Calculated properties

Within r²SCAN+D4, ScZr intermetallic (R-3m) is found to have a conventional cell volume (hexagonal axes, 12 atoms) of 286.6 Å³.
BaCuSO (Pmmm) was studied in r²SCAN+D3(BJ)-ATM, where its conventional cell volume (Z = 1) equals 79.50 Å³.
Within PBEsol, AgAuSnO2 (silver gold tin oxide) (C2/c) is found to have a unit-cell volume (Z = 4) of 325.0 Å³.
Within PBE, Fe2Zn2C (iron zinc carbide) (Cmcm) is found to have a conventional cell volume (60 atoms) of 651.6 Å³.
Within r2SCAN, NaGaO2 (sodium gallium oxide) (R-3m) is found to have a volume of the conventional unit cell (hexagonal axes) of 147.4 Å³ and a number of atoms in the cell of 12.
Within PET-OMAD-S (machine-learned potential), Sn3Se2Te (P-3m1) is found to have a volume of the conventional unit cell of 166.8 Å³, a number of formula units Z of 1 and a volume per atom of 27.80 Å³.
Within r²SCAN+U, Cs3Co2Fe3O10 (I-42d) is found to have a volume of the conventional unit cell (Z = 4) of 1418 Å³.
marcasite FeS2 was studied in HSE03, where its conventional cell volume (Z = 2) equals 81.40 Å³ and its volume per atom equals 13.57 Å³.
AlW3 intermetallic (Fm-3m) was studied in PET-MAD-S 1.6 (machine-learned potential), where its volume of the unit cell (16 atoms) equals 249.3 Å³.
Within r²SCAN+rVV10, Sb14B19N19Te14S7 (P3) is found to have a unit cell volume (73 atoms) of 1454 Å³.
Within PBEsol, Ti3Ir intermetallic (Cmcm) is found to have a conventional cell volume (16 atoms) of 242.7 Å³.
YInSc2Ga2N6 (Cm) was studied in HSE06, where its cell volume V equals 296.9 Å³ and its number of formula units Z equals 2.
AgGaOS (P21/c) was studied in r2SCAN, where its unit cell volume equals 293.3 Å³ and its number of formula units Z equals 4.
MoPd2Ge3 (molybdenum palladium germanide) (Pmc21) was studied in PET-OMat-S (machine-learned potential), where its unit cell volume (Z = 2) equals 194.0 Å³.
Within r²SCAN+rVV10, SrPd2Al intermetallic (R-3m) is found to have a cell volume (hexagonal axes) of 261.2 Å³ and a number of formula units Z of 3.
corundum-type Cr2O3 was studied in rigid-ion Morse (force field), where its cell volume V (hexagonal axes, Z = 6) equals 294.6 Å³.
Within PBEsol, Hf3SnO8 (hafnium tin oxide) (I-42m) is found to have a unit cell volume of 264.0 Å³ and a number of formula units Z of 2.
KTl2RuCl6 (Pmmn) was studied in r²SCAN+rVV10, where its conventional cell volume equals 589.4 Å³ and its number of atoms in the cell equals 20.
Within OFR2, RbNaCaH4 (I4mm) is found to have a unit cell volume of 254.1 Å³ and a number of formula units Z of 2.
TiNiAs2 (titanium nickel arsenide) (Pnma) was studied in r2SCAN, where its unit cell volume (Z = 4) equals 241.0 Å³.
Within r2SCAN, PdAl2O4 (palladium aluminum oxide) (P42/mcm) is found to have a unit cell volume of 169.3 Å³ and a number of formula units Z of 2.
AlIn3Ga4As8 (aluminum indium gallium arsenide) (P3m1) was studied in PET-MAD-S 1.6 (machine-learned potential), where its conventional cell volume equals 398.7 Å³ and its number of formula units Z equals 1.
Within r²SCANh, NaCuCd3S4 (R3m) is found to have a cell volume V (hexagonal axes, 27 atoms) of 602.6 Å³.
Ba6MgAu (I4/mmm) was studied in r²SCAN+rVV10, where its volume of the conventional unit cell (Z = 2) equals 780.7 Å³ and its volume per atom equals 48.79 Å³.